Calculated properties

* RbCoFe3O7 (P3): r2SCAN+U volume of the unit cell 158.5 Å³, number of formula units Z 1, volume per atom 13.21 Å³
* monoclinic KH2P (P21/m, No. 11): DFT-PBE unit cell volume 168.7 Å³, number of formula units Z 2
* monoclinic InGaTe3 (C2, No. 5): DFT-HSE06 unit cell volume (Z = 4) 701.1 Å³
* half-Heusler TiNiPb (F-43m, No. 216): EAM (force field) volume of the unit cell (Z = 4) 265.5 Å³
* monoclinic CdMgHg2S3Se (Pm, No. 6): DFT-r2SCAN volume of the unit cell 207.1 Å³, number of formula units Z 1
* zinc-blende gallium antimonide (F-43m, No. 216): DFT-r2SCAN unit-cell volume (8 atoms) 230.8 Å³
* orthorhombic BiSc2MoO8 (Cmmm, No. 65): DFT-r2SCAN cell volume 298.6 Å³, number of formula units Z 2, volume per atom 12.44 Å³
* VW2N3 (Cm): DFT-PBEsol conventional cell volume 114.3 Å³, number of formula units Z 2
* tetragonal Fe3CoMnNi (P4mm, No. 99): PET-OMat-S (machine-learned potential) volume of the unit cell 66.50 Å³, number of formula units Z 1
* monoclinic NaMn3AlO8 (P21, No. 4): DFT-HSE06 volume of the conventional unit cell 528.3 Å³, number of formula units Z 4, volume per atom 10.16 Å³
* cubic Pt2Co21B6 (Fm-3m, No. 225): DFT-PBE unit cell volume (Z = 4) 1159 Å³, volume per atom 9.993 Å³
* BaCaCu2Ag2 (P-3m1): r2SCAN+SOC cell volume 144.3 Å³, number of formula units Z 1, volume per atom 24.05 Å³
* HfRhGe (P-62m): DFT-PBEsol unit cell volume 144.0 Å³, number of atoms in the cell 9, volume per atom 16.00 Å³
* monoclinic Mo4S3Se2Te3 (Pm, No. 6): PET-OMAD-S+D3(BJ) (machine-learned potential) volume of the conventional unit cell (12 atoms) 232.9 Å³
* B11 ZrAg (P4/nmm): DFT-r2SCAN unit cell volume (4 atoms) 80.06 Å³
* Ag2HfTeO6 (R3): DFT-r2SCAN cell volume V (hexagonal axes, Z = 3) 417.3 Å³